Computed values

orthorhombic Cu(AsF6)F in Imma / DFT-r2SCAN / cell volume (36 atoms): 503.6 Å³
tetragonal GdCu2Sn2 in P4/nmm / DFT-r2SCAN / cell volume: 204.2 Å³ / number of atoms in the cell: 10
orthorhombic Ag3Zn13 in Amm2 / DFT-r2SCAN / cell volume (32 atoms): 471.7 Å³ / volume per atom: 14.74 Å³
rhombohedral Cs3Ag3As2 in R-3m / DFT (LDA) / cell volume (hexagonal axes, 24 atoms): 719.1 Å³
tetragonal NaAg2SbTe4 in I-42m / DFT-PBEsol / cell volume: 545.5 Å³ / number of formula units Z: 2
rhombohedral YSc2AlN4 in R3m / DFT-r2SCAN / cell volume (hexagonal axes): 273.4 Å³ / number of atoms in the cell: 24
tetragonal Zn2SSe in P-4m2 / SevenNet-l3i5 (machine-learned potential) / cell volume (4 atoms): 87.66 Å³
tetragonal CePd2As2 in I4/mmm / DFT-r2SCAN / cell volume (10 atoms): 192.5 Å³
monoclinic AlGe14P in Pm / DFT-r2SCAN / cell volume: 723.2 Å³ / number of atoms in the cell: 32 / volume per atom: 22.60 Å³
cubic MgIr2 in Fd-3m / r2SCAN+SOC / cell volume (24 atoms): 392.4 Å³
Hf2AlB6 in P6/mmm / DFT-HSE06 / cell volume (9 atoms): 84.70 Å³ / volume per atom: 9.411 Å³
quartz (silicon dioxide) in P3221 / PBE+D3(BJ) / cell volume (9 atoms): 111.5 Å³
monoclinic Mn3(PO4)2 (manganese(II) orthophosphate) in P21/c / r2SCAN+U / cell volume: 314.1 Å³ / number of atoms in the cell: 26
CuAuSn3 in P-1 / DFT-r2SCAN / cell volume (10 atoms): 216.8 Å³ / volume per atom: 21.68 Å³
InAlNbSe5 in C2/m / r2SCAN+rVV10 / cell volume: 776.6 Å³ / number of atoms in the cell: 32
rhombohedral TlInSe2 (thallium indium selenide) in R-3m / r2SCAN+rVV10 / cell volume (hexagonal axes): 320.2 Å³ / number of atoms in the cell: 12 / volume per atom: 26.68 Å³
rhombohedral Ti2Ru3Ni in R-3m / DFT-PBEsol / cell volume (hexagonal axes): 254.9 Å³ / number of atoms in the cell: 18
tetragonal NaLiAg2I4 in I-4 / r2SCAN+rVV10 / cell volume: 572.5 Å³ / number of formula units Z: 2
Ni5Ir3 in Cmmm / DFT-r2SCAN / cell volume (16 atoms): 192.0 Å³
tetragonal CaCdFeF6 in P42nm / r2SCAN+U / cell volume: 258.7 Å³ / number of atoms in the cell: 18 / volume per atom: 14.37 Å³
Sc4RuCu2Ga in R-3m / DFT-r2SCAN / cell volume (hexagonal axes, 24 atoms): 413.8 Å³
SrSeO3 in P21/m / rev-vdW-DF2 / cell volume (Z = 2): 153.6 Å³
MgMn2H4 in Fd-3m / DFT-r2SCAN / cell volume: 460.9 Å³ / number of atoms in the cell: 56
orthorhombic Cr11FeSi24 in C222 / DFT-r2SCAN / cell volume (Z = 2): 834.5 Å³